Within r2SCAN, TbCu(SO₄)(OH)₃ (Pnma, No. 62) is found to have a bulk over shear modulus of 2.21, a longitudinal sound speed of 5.54 km/s, a transverse sound speed of 2.95 km/s, a mean sound speed of 3.29 km/s, a Debye temperature of 446 K and a minimum lattice thermal conductivity of 1.3 W/(m K). AuGeAs (C2, No. 5) was studied in r2SCAN + SOC (remark: The undoped crystal's own electrons and holes change the coefficient by 10 μV/K or more up to 10¹⁹ per cm³ at 600 K and up to 10²⁰ at 900 K, and the second set's often at heavier doping and lower temperature too. Those values hang on the gap, and on giving electrons and holes the same relaxation time. r2SCAN usually makes a gap too narrow. HSE06 gives these bands a gap of 0.46 eV), where its undoped carriers of each sign (300 K) equals 3.8e+16 per cm³, its undoped carriers of each sign (600 K) equals 2.2e+18 per cm³ and its undoped carriers of each sign (900 K) equals 1.4e+19 per cm³. Within r2SCAN + SOC, holes in ScTaO4 (P21/c) is found to have a highest power factor over relaxation time (300 K) of 6.5 ×10¹⁰ W/(m K² s), a highest power factor over relaxation time (600 K) of 18 ×10¹⁰ W/(m K² s) and a highest power factor over relaxation time (900 K) of 31 ×10¹⁰ W/(m K² s). Within r2SCAN+rVV10, α-diarsenic tritelluride is found to have a vibrational free energy (50 K) of 19 meV/atom, a vibrational free energy (100 K) of 11 meV/atom, a vibrational free energy (200 K) of -18 meV/atom, a vibrational free energy (298 K) of -58 meV/atom, a vibrational free energy (600 K) of -228 meV/atom and a vibrational free energy (1000 K) of -512 meV/atom. a Pd(111) coating on YF₃(010) was studied in r2SCAN+rVV10 (remark: this method failed a lab check: a work of adhesion's change between two substrates), where its work of separation equals 0.50 J/m², its work of adhesion (at most twice the metal's surface energy) equals 0.50 J/m² and its contact angle equals 137 degrees. Within r2SCAN+U, Co₂Pd₂O₇ (Fd-3m, No. 227) is found to have a rms displacement along one axis at 0 K (Co) of 0.041 Å, a rms displacement along one axis at 0 K (Pd) of 0.029 Å and a rms displacement along one axis at 0 K (O) of 0.054 Å. Tl₂MnBr₃F (Immm, No. 71) was studied in r2SCAN+U+rVV10, where its field gradient Vzz (Tl) equals 2.33 ×10²¹ V/m², its field gradient's asymmetry (Tl) equals 0.41, its field gradient Vzz (Mn) equals -6.78 ×10²¹ V/m², its field gradient's asymmetry (Mn) equals 0.13, its quadrupole coupling size (Mn) equals 54.1 MHz and its highest NQR line (Mn) equals 16.2 MHz. Within r2SCAN+rVV10, SrMgGe₃ (Cmcm, No. 63) (remark: doubtful: it includes the strain energy of another functional's geometry) is found to have a formation energy of -0.36 eV/atom.